Task: estimate the DFT (LDA) result for monoclinic ScTaS6 [Pm, monoclinic].
Answer: volume of the unit cell (Z = 1) 145.1 Å³